compound & space group & theory & result \\
\hline
Ga2Al2P3As & Amm2 & PBE & unit-cell volume (16 atoms) 344.4 Å³ \\
RuSi$_{2}$ & Fm-3m & PBEsol & unit-cell volume (12 atoms) 178.4 Å³ \\
Cu$_{2}$Se$_{2}$SnTe & Imm2 & PBEsol & unit-cell volume (12 atoms) 292.0 Å³ \\
GeHfRu$_{2}$ & Fm-3m & r2SCAN & unit-cell volume 240.2 Å³; number of atoms in the cell 16 \\
Mg$_{2}$N$_{4}$SiSn & P2$_{1}$ & MACE-MPA-0 (machine-learned potential) & unit-cell volume 200.7 Å³; number of formula units Z 2 \\
lithium tetrachlorogallate & I-4 & r2SCAN & unit-cell volume (12 atoms) 324.0 Å³ \\
Ir$_{3}$P$_{2}$Pt$_{2}$ & P6$_{3}$/mmc & r²SCAN+rVV10 & unit-cell volume 212.5 Å³; number of atoms in the cell 14 \\
Br$_{2}$CaHgO & C2/m & r2SCAN & unit-cell volume (Z = 4) 484.0 Å³ \\
Cr$_{4}$Se$_{8}$Zr & P-3m1 & PBEsol & unit-cell volume 252.5 Å³; number of formula units Z 1 \\
CPTa$_{4}$ & C2/m & r2SCAN & unit-cell volume 186.0 Å³; number of formula units Z 2 \\
tantalum(IV) telluride & Pa-3 & optB88-vdW & unit-cell volume 327.2 Å³; number of atoms in the cell 12 \\
BrCa$_{2}$I$_{3}$ & P3m1 & BLYP+D3 & unit-cell volume 233.4 Å³; number of formula units Z 1 \\